[r2SCAN+SOC] monoclinic Al1 Ga1 N1 Sb1 (Cc) (remark: doubtful): harmonic mean of the directional hole effective masses = 1.318 m_e
[LAK] tetragonal Al1 B4 N5 (I4̄m2), ε_biax = -1.5% in the (100) plane: harmonic mean of the directional hole effective masses = 0.925 m_e, total energy per atom referenced to zero strain = 9.141 meV per atom, mean in-plane normal stress in the tension-positive convention = -14.09 GPa
[r2SCAN+rVV10] tetragonal Ag1 La1 O8 W2 (I4̄): harmonic mean of the directional hole effective masses = 5.985 m_e
[HSE06] trigonal Ge1 I1 K1 O6 (P312) (remark: doubtful): harmonic mean of the directional hole effective masses = 4.607 m_e
[revTPSS] cubic ordered AlSb₀.₇₅As₀.₂₅ (P4̄3m): harmonic mean of the directional hole effective masses = 0.198 m_e, ΔE_mix vs. F4̄3m AlAs and F4̄3m AlSb = 24.42 meV per atom
[PBEsol+U] 3R-AgScO₂: harmonic mean of the directional hole effective masses = 0.625 m_e, GH = 40.36 GPa, E_VRH = 110.3 GPa, elastic constant C11 = 211.9 GPa, elastic constant C12 = 69.36 GPa
[r2SCAN] triclinic Br2 Cl1 I3 Li6 (P1) (remark: doubtful): harmonic mean of the directional hole effective masses = 1.272 m_e
[r2SCAN+rVV10] rhombohedral Bi1 N9 (R3̄): harmonic mean of the directional hole effective masses = 2.273 m_e
[PBEsol] stannite Cu₂CdGeS₄: harmonic mean of the directional hole effective masses = 0.211 m_e, GH = 29.61 GPa, E_VRH = 79.12 GPa, elastic constant C11 = 106.8 GPa, elastic constant C12 = 72.02 GPa
[LDA] tetragonal ordered Mg₀.₂Zn₀.₈O (I4̄): harmonic mean of the directional hole effective masses = 0.612 m_e, GH = 34.57 GPa, E_VRH = 96.69 GPa, elastic constant C11 = 194.7 GPa, elastic constant C12 = 132.6 GPa
[rSCAN] tetragonal K1 Na2 Se4 V1 (I4̄2m): harmonic mean of the directional hole effective masses = 1.099 m_e
[PBEsol] monoclinic Hf1 O5 Sc2 (C2/c) (remark: doubtful): harmonic mean of the directional hole effective masses = 2.041 m_e